Calculated properties

PBEsol+DMFT gives C2MoN3Ti4 (R3m) a γ of 9.58 mJ/(mol K²).
PBEsol+DMFT predicts that C2Hf3NbSi2 (P3m1) has a γ of 9.776 mJ/(mol K²).
PBEsol+DMFT predicts that Y2ZnPd3 (R-3m) has a γ of 6.990 mJ/(mol K²).
PBEsol+DMFT gives Ruddlesden–Popper O7Ru2Sr3 (I4/mmm) (biaxially strained by +2% in the (110) plane) a γ of 55.14 mJ/(mol K²). In experiments on unstrained O7Ru2Sr3 (Ccce), the Sommerfeld coefficient is 220 mJ/(mol K²) (zero field, specific heat).
PBEsol+DMFT predicts that NTiV (P4/nmm) has a γ of 4.413 mJ/(mol K²).
PBEsol+DMFT gives ZrHfMo (P3m1) a γ of 7.515 mJ/(mol K²).
PBEsol+DMFT gives Mg2MnSc2 (I4/mmm) a γ of 19.660 mJ/(mol K²).
PBEsol+DMFT predicts that Ag3Co4 (R-3m) (under uniaxial strain of -0.75% in the [11-20] direction) has a γ of 112.00 mJ/(mol K²).
PBEsol+DMFT predicts that Ni7W (Fm-3m) has a γ of 22.000 mJ/(mol K²).
PBEsol+DMFT predicts that HfTi2 (P6/mmm) has a γ of 8.298 mJ/(mol K²).
PBEsol+DMFT predicts that the MoN2V(11-20) surface (P-6m2) (thickness t = 5.6 Å) has a γ of 9.592 mJ/(mol K²).
PBEsol+DMFT predicts that Bi2CoHf3Zr3 (P-62m) (biaxially strained by -1% in the (0001) plane) has a γ of 18.000 mJ/(mol K²).
PBEsol+DMFT gives GeMoO2 (C2/m) (-3% biaxial strain parallel to (010), zero out-of-plane strain) (remark: doubtful: differences from other cells or methods may come from unequal k-meshes, smearings or other settings) a γ of 2.792 mJ/(mol K²).
PBEsol+DMFT gives the In3Ti(100) surface (I4/mmm) (thickness t = 4.2 Å) a γ of 14.656 mJ/(mol K²).
PBEsol+DMFT gives Co4Si (I4/m) (under uniaxial strain of -1% in the [001] direction) a γ of 35.200 mJ/(mol K²).
PBEsol+DMFT predicts that MnGaAl3 (Imma) (-0.75% biaxial strain in the (001) plane) has a γ of 11.670 mJ/(mol K²).